First-principles data

| Formula | Space group | Theory | Result |
|---|---|---|---|
| cubic BaTiO₃ | Pm3̄m | r2SCAN | unit cell volume 63.71 Å³; number of formula units Z 1; volume per atom 12.74 Å³ |
| KRbLaYTeS₃ | Pm | r2SCAN | unit cell volume (8 atoms) 248.1 Å³ |
| SrZrO₃ | R3c | PET-OMAD-S (machine-learned potential) | unit cell volume (hexagonal axes, 30 atoms) 411.0 Å³; volume per atom 13.70 Å³ |
| ScPd₆Si₂ | P6̄2m | r2SCAN-L | unit cell volume (Z = 1) 136.7 Å³; volume per atom 15.18 Å³ |
| Ni₈As₂P | C2/m | r2SCAN | unit cell volume (Z = 2) 250.0 Å³ |
| Bi₄Sb₄SeSTe₁₀ | P1 | SevenNet-l3i5+D3(BJ) (machine-learned potential) | unit cell volume 629.9 Å³; number of atoms in the cell 20 |
| VAuAl | P6₃/mmc | r2SCAN | unit cell volume 94.56 Å³; number of atoms in the cell 6 |
| Zr₂Si₂SbTe | P4/nmm | r2SCAN | unit cell volume (Z = 2) 248.2 Å³ |